Simulation summary

ScMn2B2 [I4/mmm, tetragonal] / r²SCAN / unit cell volume (10 atoms): 109.9 Å³
ThTiO4 [P21/c, monoclinic] / r²SCAN / volume of the conventional unit cell: 302.2 Å³ / number of atoms in the cell: 24
BaSb2 [P6/mmm] / PET-MAD-S 1.6 (machine-learned potential) / volume of the unit cell: 110.1 Å³ / number of formula units Z: 1
SrZn2P2 [Pnma, orthorhombic] / r²SCAN / cell volume: 399.8 Å³ / number of formula units Z: 4
ScAlBr5Cl [P1, triclinic] / PET-OMat-S (machine-learned potential) / unit cell volume: 219.1 Å³ / number of formula units Z: 1 / volume per atom: 27.39 Å³
Y2Ge2O7 [P43212] / MACE-MPA-0 (machine-learned potential) / volume of the unit cell: 593.0 Å³ / number of atoms in the cell: 44 / volume per atom: 13.48 Å³
Sn3S2Te4 [P3m1, trigonal] / r2SCAN+D3(BJ) / volume of the conventional unit cell (Z = 1): 262.5 Å³ / volume per atom: 29.17 Å³
ordered Hf2.5Zr0.5Rh2Cu [I4/mmm, tetragonal] / OFR2 / unit cell volume: 402.8 Å³ / number of atoms in the cell: 24 / volume per atom: 16.78 Å³
KBH4 [P42/nmc] / revPBE / volume of the conventional unit cell: 165.6 Å³ / number of formula units Z: 2
cubic perovskite EuTiO3 / PBE / volume of the conventional unit cell (Z = 1): 60.59 Å³ / volume per atom: 12.12 Å³
K3Ca2Cl7 [Cmc21, orthorhombic] / r²SCAN / cell volume: 1448 Å³ / number of formula units Z: 4
Ge2BiSbTeSe4 [Cm, monoclinic] / MACE-MPA-0 (machine-learned potential) / unit cell volume (18 atoms): 535.4 Å³
La2Ni2In [Pbam, orthorhombic] / r²SCAN / volume of the conventional unit cell (20 atoms): 457.4 Å³
Sc2YLuO6 [Pm] / MACE-MPA-0 (machine-learned potential) / cell volume V (Z = 1): 135.8 Å³
Zr8Sn3Ge [P422] / PBEsol / unit cell volume: 258.5 Å³ / number of formula units Z: 1
WNbC2 [P4/mmm, tetragonal] / r²SCAN / volume of the conventional unit cell: 43.49 Å³ / number of atoms in the cell: 4 / volume per atom: 10.87 Å³
TlBiCl6 [C2/m] / optB88-vdW / cell volume (16 atoms): 469.3 Å³
Tl4SbBi3 [P-43m] / r²SCAN / cell volume V: 321.8 Å³ / number of formula units Z: 1
SnPt2SSe5 [Cm, monoclinic] / PBE+D3(BJ) / unit cell volume (Z = 2): 381.7 Å³
In3PbBi [P21/m, monoclinic] / r²SCAN / unit cell volume (10 atoms): 296.0 Å³
Mo3Te3I [R-3, rhombohedral] / r²SCAN / volume of the conventional unit cell (hexagonal axes): 1141 Å³ / number of formula units Z: 6 / volume per atom: 27.16 Å³
Be4TeSe3 [Pmn21, orthorhombic] / r2SCAN+rVV10 / unit cell volume: 293.4 Å³ / number of formula units Z: 2
alpha-PbO2-type SnO2 [Pbcn, orthorhombic] / r²SCAN / conventional cell volume (12 atoms): 142.4 Å³
SrH2 [Fm-3m, cubic] / PBEsol / unit-cell volume: 194.4 Å³ / number of atoms in the cell: 12 / volume per atom: 16.20 Å³
Cu3Se2 [P4mm, tetragonal] / PBEsol / conventional cell volume: 81.04 Å³ / number of atoms in the cell: 5
Ga2AlP2As [I-4m2, tetragonal] / r²SCAN / unit cell volume (Z = 2): 253.4 Å³
K2P [R-3m, rhombohedral] / r2SCAN+rVV10 / unit cell volume (hexagonal axes): 545.4 Å³ / number of formula units Z: 6 / volume per atom: 30.30 Å³
Sn2As2Te5 [P-3m1, trigonal] / vdW-DF-cx / conventional cell volume: 260.2 Å³ / number of atoms in the cell: 9
MnCoF6 [R-3, rhombohedral] / r²SCAN (remark: not the ground state) / conventional cell volume (hexagonal axes): 283.8 Å³ / number of formula units Z: 3
Na3PO4 [Pnma, orthorhombic] / PBEsol / conventional cell volume: 443.2 Å³ / number of atoms in the cell: 32
Hf2TiN [Cmmm, orthorhombic] / r²SCAN / volume of the unit cell: 131.1 Å³ / number of atoms in the cell: 8
VZn2 [I4/mmm, tetragonal] / r²SCAN / cell volume: 82.92 Å³ / number of atoms in the cell: 6